{"compound": "Nb2RhSi2", "space_group": "C2/m", "method": "DFT-r2SCAN", "nearest neighbours (Rh–Si) [Å]": 2.30, "nearest neighbours (Nb–Si) [Å]": 2.62}
{"compound": "Fr2LiGdBr6", "space_group": "Fm-3m", "method": "r2SCAN+rVV10", "nearest neighbours (Li–Br) [Å]": 2.73, "nearest neighbours (Gd–Br) [Å]": 2.80, "nearest neighbours (Fr–Br) [Å]": 3.91}